r²SCAN+rVV10 gives cubic CdTe(100) on tetragonal RbAlF$_{4}$(100) an interfacial work of separation of 0.33 J m⁻², a shortest film–substrate distance of 2.42 Å and an interface dipole (ID) of 1.39 eV. r²SCAN+rVV10 predicts that Cr(110) deposited on orthorhombic perovskite-structured LaScO$_{3}$(001) (remark: this method failed a lab check: a work of adhesion's change between two substrates) has an interfacial work of separation of 2.06 J m⁻², an adhesion work (no more than twice the surface energy of the metal) of 2.06 J m⁻² and a Young–Dupré contact angle of 110 degrees. r²SCAN+rVV10 gives I4/mmm TiAl3(112) on Pnma LaBO3(100) (remark: this method failed a lab check: work of separation) an interfacial work of separation of 1.12 J m⁻². r²SCAN+rVV10 gives hexagonal Nd$_{2}$O$_{3}$(0001) on orthorhombic Ca$_{2}$SnO$_{4}$(010) an interfacial work of separation of 1.73 J m⁻², a shortest film–substrate distance of 2.04 Å and an interface dipole (ID) of -0.737 eV. r²SCAN+rVV10 gives Cmc21 Cs2S3(110) on P-1 Bi4O7(010) an interfacial work of separation of 0.49 J m⁻², a shortest film–substrate distance of 2.83 Å and an interface dipole (ID) of 0.08 eV. r²SCAN+rVV10 gives trigonal TiTe$_{2}$(0001) on rhombohedral AgInO$_{2}$(01$\bar{1}$2) (remark: this method failed a lab check: work of separation) an interfacial work of separation of 0.520 J m⁻². r²SCAN+rVV10 gives rhombohedral RbLaO$_{2}$(0001) on tetragonal SnO$_{2}$(100), coincidence cell 2 an interfacial work of separation of 0.566 J m⁻², a shortest film–substrate distance of 2.94 Å and an interface dipole (ID) of -4.16 eV. r²SCAN+rVV10 gives cubic TiN(100) on hcp Er(0001) an interfacial work of separation of 2.62 J m⁻², a shortest film–substrate distance of 2.31 Å and a work function of the film minus that of the substrate of -0.510 eV. r²SCAN+rVV10 predicts that rhombohedral RbYS$_{2}$(0001) on orthorhombic La$_{3}$TaO$_{7}$(110) has an interfacial work of separation of 1.66 J m⁻², a shortest film–substrate distance of 2.56 Å and an interface dipole (ID) of -2.96 eV. r²SCAN+rVV10 predicts that Ibam Ba2ZnAs2(010) on F-43m ZnSe(110) has an interfacial work of separation of 0.609 J m⁻², a shortest film–substrate distance of 2.35 Å and an interface dipole (ID) of -2.48 eV. r²SCAN+rVV10 gives cubic BaZrO$_{3}$(100) on monoclinic Ba$_{2}$ZnO$_{3}$(001), coincidence cell 2 an interfacial work of separation of 1.46 J m⁻², a shortest film–substrate distance of 2.02 Å and an interface dipole (ID) of 0.745 eV. r²SCAN+rVV10 gives P42/n Nb3Si(110) on P21 Te2O5(001) (remark: this method failed a lab check: work of separation) an interfacial work of separation of 4.39 J m⁻². r²SCAN+rVV10 gives W(110) deposited on Ca-terminated orthorhombic perovskite-structured CaTiO$_{3}$(010) (remark: this method failed a lab check: a work of adhesion's change between two substrates) an interfacial work of separation of 1.56 J m⁻², an adhesion work (no more than twice the surface energy of the metal) of 1.56 J m⁻² and a Young–Dupré contact angle of 127 degrees. r²SCAN+rVV10 predicts that orthorhombic OsAs$_{2}$(010) on tetragonal CuInS$_{2}$(101), coincidence cell 2 has an interfacial work of separation of 0.958 J m⁻², a shortest film–substrate distance of 2.41 Å and an interface dipole (ID) of -0.290 eV. r²SCAN+rVV10 predicts that Im-3m Li(110) on Fm-3m Co2FeSi(110) has an interfacial work of separation of 2.10 J m⁻², a shortest film–substrate distance of 2.44 Å and a work function of the film minus that of the substrate of -1.60 eV. r²SCAN+rVV10 predicts that orthorhombic SrSi$_{6}$N$_{8}$(100) on SnSe(010) [Cmcm] has an interfacial work of separation of 0.707 J m⁻², a shortest film–substrate distance of 2.11 Å and an interface dipole (ID) of 0.399 eV. r²SCAN+rVV10 predicts that R-3m RbLaO2(10-11) on R3m InSe(0001) has an interfacial work of separation of 0.204 J m⁻², a shortest film–substrate distance of 3.24 Å and an interface dipole (ID) of -1.21 eV. r²SCAN+rVV10 predicts that trigonal Er$_{2}$O$_{2}$Se(01$\bar{1}$1) on cubic RbI(100) has an interfacial work of separation of 0.285 J m⁻², a shortest film–substrate distance of 3.34 Å and an interface dipole (ID) of 0.525 eV. r²SCAN+rVV10 gives monoclinic TaS$_{3}$(10$\bar{1}$) on hexagonal ZnO(10$\bar{1}$0) (remark: this method failed a lab check: work of separation) an interfacial work of separation of 0.574 J m⁻². r²SCAN+rVV10 gives tetragonal Th$_{2}$N$_{2}$Te(101) on orthorhombic La$_{4}$O$_{4}$Se$_{3}$(100) an interfacial work of separation of 1.06 J m⁻², a shortest film–substrate distance of 2.40 Å and an interface dipole (ID) of -0.69 eV. r²SCAN+rVV10 predicts that hexagonal MgB$_{2}$(0001) on wurtzite-stannite Cu$_{2}$HgSiS$_{4}$(010) (remark: this method failed a lab check: work of separation) has an interfacial work of separation of 1.04 J m⁻². r²SCAN+rVV10 gives orthorhombic Ba$_{5}$Sb$_{4}$(201) on cubic ErNiSb(110) an interfacial work of separation of 1.51 J m⁻², a shortest film–substrate distance of 2.52 Å and an interface dipole (ID) of -1.06 eV. r²SCAN+rVV10 predicts that face-centered cubic Ag(111) on orthorhombic BaAu$_{2}$P$_{4}$(111) (remark: this method failed a lab check: work of separation) has an interfacial work of separation of 1.47 J m⁻². r²SCAN+rVV10 gives trirutile ZnSb$_{2}$O$_{6}$(100) on tetragonal SnO$_{2}$(100) an interfacial work of separation of 3.22 J m⁻², a shortest film–substrate distance of 1.99 Å and an interface dipole (ID) of -0.139 eV.